Formula & Space group & Theory & Result \\
\hline
C3H3IO2 & Cmce & SevenNet-0+D3(BJ) (machine-learned potential) & conventional cell volume (72 atoms) 944.0 Å³ \\
YSb3Se6 & P21/c & DFT (r2SCAN) & conventional cell volume (Z = 4) 1195 Å³ \\